{"formula": "orthorhombic nickel monogermanide", "sg": "Pnma", "xc": "DFT-HSE06", "volume of the conventional unit cell [Å³]": 105.3, "number of atoms in the cell": 8}
{"formula": "Cu₂HgSiSe₂S₂", "sg": "C2", "xc": "DFT-r2SCAN", "volume of the conventional unit cell (16 atoms) [Å³]": 332.6}
{"formula": "Ba₂CaNpS₆", "sg": "P2₁/c", "xc": "r²SCAN+rVV10", "volume of the conventional unit cell [Å³]": 540.2, "number of formula units Z": 2, "volume per atom [Å³]": 27.01}
{"formula": "MgCoO₃", "sg": "P1̄", "xc": "r²SCAN+U", "volume of the conventional unit cell [Å³]": 93.70, "number of atoms in the cell": 10}
{"formula": "H₂ScBr₅", "sg": "P1", "xc": "r²SCAN+D3(BJ)", "volume of the conventional unit cell [Å³]": 205.0, "number of formula units Z": 1}
{"formula": "Ba2H3NO6", "sg": "P-62m", "xc": "PET-MAD-S 1.6 (machine-learned potential)", "volume of the conventional unit cell (12 atoms) [Å³]": 158.4}
{"formula": "La₃CuN₃", "sg": "P4/mmm", "xc": "r²SCAN+SOC", "volume of the conventional unit cell [Å³]": 124.1, "number of formula units Z": 1, "volume per atom [Å³]": 17.73}
{"formula": "MoTiSi2", "sg": "P-6m2", "xc": "SCAN", "volume of the conventional unit cell (4 atoms) [Å³]": 59.01, "volume per atom [Å³]": 14.75}
{"formula": "Sc2Mn2PbSi", "sg": "Imma", "xc": "MACE-MPA-0 (machine-learned potential)", "volume of the conventional unit cell (Z = 4) [Å³]": 454.6, "volume per atom [Å³]": 18.94}
{"formula": "Nb₆Pt₃CuNi₂", "sg": "C2/m", "xc": "vdW-DF2", "volume of the conventional unit cell [Å³]": 401.3, "number of formula units Z": 2, "volume per atom [Å³]": 16.72}
{"formula": "Pt₂Pd₃Ge₂Si₃", "sg": "P3m1", "xc": "PET-OMat-S (machine-learned potential)", "volume of the conventional unit cell (Z = 1) [Å³]": 172.1}
{"formula": "ThSn₂O₆", "sg": "C2/m", "xc": "DFT-r2SCAN", "volume of the conventional unit cell [Å³]": 260.6, "number of formula units Z": 2, "volume per atom [Å³]": 14.48}
{"formula": "BaSrCa₂Zn", "sg": "P4/mmm", "xc": "PET-OMat-S (machine-learned potential)", "volume of the conventional unit cell (5 atoms) [Å³]": 223.2}
{"formula": "RbNaMg₂As₂", "sg": "P4mm", "xc": "DFT-PBEsol", "volume of the conventional unit cell (6 atoms) [Å³]": 158.0}
{"formula": "GeSi3O8", "sg": "C2", "xc": "MACE-MPA-0 (machine-learned potential)", "volume of the conventional unit cell [Å³]": 376.9, "number of formula units Z": 2}
{"formula": "YRh₂P₂", "sg": "P4/nmm", "xc": "PET-OMat-S (machine-learned potential)", "volume of the conventional unit cell (Z = 2) [Å³]": 160.9}
{"formula": "kesterite Ag₂ZnSiSe₄", "xc": "DFT-PBEsol", "volume of the conventional unit cell (Z = 2) [Å³]": 375.5}
{"formula": "YFe₆Ga₆", "sg": "Immm", "xc": "DFT-PBE", "volume of the conventional unit cell [Å³]": 370.5, "number of atoms in the cell": 26}
{"formula": "scheelite-type sodium cerium double molybdate", "sg": "I4̄", "xc": "r²SCAN+U", "volume of the conventional unit cell (24 atoms) [Å³]": 325.4}
{"formula": "CuAu-I-type MnPd", "xc": "DFT-r2SCAN", "volume of the conventional unit cell [Å³]": 29.48, "number of formula units Z": 1}
{"formula": "CaLa₂Au", "sg": "R3̄m", "xc": "DFT-r2SCAN", "volume of the conventional unit cell (hexagonal axes) [Å³]": 448.0, "number of atoms in the cell": 12, "volume per atom [Å³]": 37.33}
{"formula": "LiMgSn₄", "sg": "P4/mmm", "xc": "DFT-PBE", "volume of the conventional unit cell [Å³]": 293.4, "number of formula units Z": 2}
{"formula": "B4 magnesium selenide", "xc": "DFT-r2SCAN", "volume of the conventional unit cell [Å³]": 104.8, "number of formula units Z": 2}
{"formula": "SrPtTl₂", "sg": "Cmcm", "xc": "DFT-r2SCAN", "volume of the conventional unit cell (16 atoms) [Å³]": 412.2}